{"compound": "NaDyCrO4", "space_group": "Cmme, orthorhombic", "method": "PBE+U", "unit cell volume [Å³]": 343.6, "number of formula units Z": 4}
{"compound": "AgTl4AlSe8", "space_group": "P-42m", "method": "SevenNet-l3i5 (machine-learned potential)", "unit cell volume (14 atoms) [Å³]": 437.7}
{"compound": "Ba4SnF10", "space_group": "I4/m, tetragonal", "method": "r²SCAN", "unit cell volume [Å³]": 570.7, "number of formula units Z": 2}
{"compound": "Sn2SbTe", "space_group": "R-3m, rhombohedral", "method": "rev-vdW-DF2", "unit cell volume (hexagonal axes, Z = 3) [Å³]": 365.2}
{"compound": "IrZn4", "space_group": "I4/m, tetragonal", "method": "r²SCAN", "unit cell volume [Å³]": 137.5, "number of formula units Z": 2}
{"compound": "Sr3Al2As4", "space_group": "C2/c, monoclinic", "method": "MACE-MPA-0 (machine-learned potential)", "unit cell volume (36 atoms) [Å³]": 979.5}
{"compound": "ilmenite-type MnSnO3", "method": "rigid-ion Morse (force field)", "unit cell volume (hexagonal axes, 30 atoms) [Å³]": 364.8, "volume per atom [Å³]": 12.16}
{"compound": "C21H14N2O3", "space_group": "P-1, triclinic", "method": "r2SCAN+rVV10", "unit cell volume [Å³]": 751.2, "number of formula units Z": 2, "volume per atom [Å³]": 9.390}
{"compound": "Pt10Au3Zn3", "space_group": "C2/m, monoclinic", "method": "r²SCAN", "unit cell volume [Å³]": 981.1, "number of atoms in the cell": 64}
{"compound": "Hf3Zr2Se10", "space_group": "P-3m1, trigonal", "method": "MACE-MPA-0+D3(BJ) (machine-learned potential)", "unit cell volume [Å³]": 362.3, "number of formula units Z": 1, "volume per atom [Å³]": 24.15}
{"compound": "BaTaNbO6", "space_group": "Cm, monoclinic", "method": "GGA-PBEsol", "unit cell volume (Z = 2) [Å³]": 278.6}
{"compound": "In3AlGaP5", "space_group": "C2221, orthorhombic", "method": "SevenNet-0 (machine-learned potential)", "unit cell volume [Å³]": 959.0, "number of formula units Z": 4}